Simulation summary

LaAu3Al2 in Cmmm by DFT-r2SCAN → wavelength (dip in reflectance) 410 nm, reflectance (dip in reflectance) 42 %
ScFePt2 in P4/mmm by DFT-r2SCAN → wavelength (dip in reflectance) 630 nm, reflectance (dip in reflectance) 51 %
Mg2RuZn3 in R-3m by DFT-r2SCAN → wavelength (dip in reflectance) 600 nm, reflectance (dip in reflectance) 46 %
Ba3Ge5 in Cmcm by DFT-r2SCAN → wavelength (dip in reflectance) 700 nm, reflectance (dip in reflectance) 35 %